crystal  space group  theory  result
Ru₂CaSiP  I4mm  AM05  unit cell volume 159.8 Å³; number of formula units Z 2
V₃InO₈  P1  r2SCAN+U  unit cell volume (12 atoms) 148.8 Å³
AlIrZrSr  F4̄3m  r²SCAN  unit cell volume (Z = 4) 311.0 Å³
AlCuPt₂  I4/mmm  HISS  unit cell volume 109.2 Å³; number of formula units Z 2